First-principles data

## monoclinic Ce1 P2 S6 Tl1 [P21/c, no. 14]
r2SCAN meta-GGA results
spin splitting between the valence band edges: 0.84 eV
energy separation between the spin-up and spin-down conduction band minima: 0.81 eV

## monoclinic Cd2 Mg1 Np1 O6 [P21/c, no. 14]
r2SCAN+U results
spin splitting between the valence band edges: 0.02 eV
energy separation between the spin-up and spin-down conduction band minima: 0.08 eV

## Mn2BrF3 [P-3m1]
r2SCAN+U+rVV10 results
spin splitting between the valence band edges: 1.64 eV
energy separation between the spin-up and spin-down conduction band minima: 0.58 eV

## Li4CoSiO6 [C2]
r2SCAN+U results
spin splitting between the valence band edges: 0.13 eV
energy separation between the spin-up and spin-down conduction band minima: 0.31 eV